We ran DFT-r2SCAN on SnCuRu [P4/nmm, tetragonal] and found that its lowest optical-branch frequency at the BZ center (negative for an imaginary mode) is 72.86 cm-1.
When half-Heusler PtMgSb ((110) in-plane biaxial strain of +1%) is calculated with HSE12s, the lowest optical-branch frequency at the BZ center (negative for an imaginary mode) is 132.0 cm-1.
When InSc2Ni [P4/mmm] is calculated with MACE-MPA-0 (machine-learned potential), the lowest optical-branch frequency at the BZ center (negative for an imaginary mode) is 94.87 cm-1.
We ran PET-OMAD-S (machine-learned potential) on CrB-type scandium monosilicide and found that its lowest optical-branch frequency at the BZ center (negative for an imaginary mode) is 187.5 cm-1.